Simulation summary

NbO2F (niobium dioxyfluoride) (space group Ima2, No. 46) / r2SCAN shifted to the HSE06 gap / refractive index n along [100] at λ = 589 nm: 2.05 / refractive index along the b axis at 589 nm: 1.88 / refractive index along the c axis at 589 nm: 2.23
PdMg6O8 (space group Fm-3m, No. 225) / r2SCAN shifted to the HSE06 gap / photon energy hν at the 10 per micron onset of direct absorption: 4.68 eV / direct contribution to the absorption coefficient at 589 nm: 0.00 per μm / ideal solar cell efficiency for a 0.5 μm thick absorber with direct absorption only: 0.0 %
BiPt4P (space group C2/m, No. 12) / r2SCAN / ratio of absorption cross-section to particle volume for a small sphere suspended in water at wavelengths of 400 to 700 nm: 13 μm²/μm³ / ratio of absorption cross-section to particle volume for a small sphere suspended in water at wavelengths of 700 to 1350 nm: 4.1 μm²/μm³
AlGa2V8 (space group C2/m, No. 12) / r2SCAN / bulk resistivity times mean free path along the axis where the product is largest: 62.8 ×10⁻¹⁶ Ω m²
PuNa2GeS4 (space group P2/m, No. 10) / r2SCAN shifted to the HSE06 gap / RI (589 nm, ⊥ bc plane): 2.43 / refractive index along the c axis at 589 nm: 2.61 / refractive index along the b axis at 589 nm: 2.71
Zn2K2As2Br(001) surface (space group I4/mmm, No. 139) / r2SCAN / surface energy: 0.32 J/m^2
Ga4PtNiY2 (space group Amm2, No. 38) / r2SCAN / bulk resistivity times mean free path along the axis where the product is largest: 28.0 ×10⁻¹⁶ Ω m²
Ca3Pt2Rh2Ge4 (space group Immm), neutral Rh-on-Ge antisite (3-fold site), 33-atom cell, from the pure elements / LDA (remark: doubtful: it includes the strain energy of another functional's geometry) / defect formation enthalpy ΔH_f: 1.15 eV